First-principles data

Calculations on Mg3Zn4Al2 [C2/m] with DFT-r2SCAN yield a real part of the dielectric function at 633 nm of -28 and an ε_2 at 633 nm of 39. With DFT-r2SCAN, we obtain for Al4AuLa [#63] a real part of the dielectric function at 633 nm of -4.1 and an ε_2 at 633 nm of 27. Calculations on Pt5RhB3 [#12] with DFT-r2SCAN yield a real part of the dielectric function at 633 nm of 0.37 and an ε_2 at 633 nm of 15. Calculations on PtRbP [#187] with r2SCAN+rVV10 yield a real part of the dielectric function at 633 nm of -9.1 and an ε_2 at 633 nm of 6.9. Calculations on SrRh3C [Pm-3m] with DFT-r2SCAN yield a real part of the dielectric function at 633 nm of 3.7 and an ε_2 at 633 nm of 28. Calculations on LaThNi2 [P21/m] with DFT-r2SCAN yield a real part of the dielectric function at 633 nm of -2.4 and an ε_2 at 633 nm of 22. Calculations on Cu3MgSc4 [#47] with DFT-r2SCAN yield a real part of the dielectric function at 633 nm of -1.8 and an ε_2 at 633 nm of 11. With DFT-r2SCAN, we obtain for AgIr3Sc4 [#123] a real part of the dielectric function at 633 nm of -7.8 and an ε_2 at 633 nm of 13.